Simulation summary

With r²SCAN, we obtain for LiScPdSn (F-43m) a mean electron effective mass of 0.91 m_e.
With HSE06+D3(BJ), we obtain for MgZnPb2Br8 (C2/m) a mean electron effective mass of 0.56 m_e.
With r2SCAN+rVV10, we obtain for Tl₂MnGeTe₄ (I-42m, tetragonal) a mean electron effective mass of 0.36 m_e.
Calculations on ordered Ga₀.₂Sc₀.₈N (I4/m, tetragonal) with r²SCAN (remark: doubtful) yield a mean electron effective mass of 0.36 m_e.
With r²SCAN, we obtain for CaZnOSe (P6₃mc, hexagonal) a mean electron effective mass of 0.24 m_e.
With r²SCAN, we obtain for NaGe (sodium germanide) (C2/c, monoclinic) a mean electron effective mass of 0.27 m_e.
With GGA-PBEsol, we obtain for Sr₂SiGeO₆ (Pmma, orthorhombic) ((2+2) SL) a mean electron effective mass of 0.25 m_e.
With r²SCAN, we obtain for Cs₂PdCl₂F₄ (I4/mmm, tetragonal) a mean electron effective mass of 0.95 m_e.
With WC, we obtain for CsKAu2Cl8 (C2) (remark: doubtful) a mean electron effective mass of 7.13 m_e.
With r²SCAN, we obtain for Ba₂NF (I4₁/amd, tetragonal) a mean electron effective mass of 0.47 m_e.
With r2SCAN+U, we obtain for Sr₂CeMnO₆ (P2₁/c, monoclinic) a mean electron effective mass of 11.00 m_e.
With HSE, we obtain for Ag₂LiAsSe₄ (I-4, tetragonal) a mean electron effective mass of 0.19 m_e.
With r²SCAN, we obtain for LiCu₂SbS₄ (Pc, monoclinic) a mean electron effective mass of 0.13 m_e.
Calculations on KBe2BO3Br2 (R32) with SCAN yield a mean electron effective mass of 0.43 m_e.
With TASK, we obtain for Ba₂GaNbO₆ (Fm-3m, cubic) (remark: doubtful) a mean electron effective mass of 1.78 m_e.
With MS2, we obtain for GeIn2S4 (C2/m) a mean electron effective mass of 0.25 m_e.
With r²SCAN, we obtain for MgGa₂O₄ (magnesium gallate) (Cm, monoclinic) a mean electron effective mass of 0.30 m_e.
Calculations on CuScGeSe₃ (Cmcm, orthorhombic) with r²SCAN yield a mean electron effective mass of 0.42 m_e.
With r2SCAN+SOC, we obtain for RaIn₂H₆ (R3m, rhombohedral) a mean electron effective mass of 0.56 m_e.
With r2SCAN+rVV10, we obtain for C10H22N4O8 (P1) a mean electron effective mass of 3.60 m_e.